r2SCAN predicts that VCoRuRh (space group Pmmm) has a ΔH$_f$ of -0.18 eV/atom.
PBEsol gives LaIr$_3$Rh$_2$ (space group P6/mmm) a ΔH$_f$ of -0.29 eV/atom.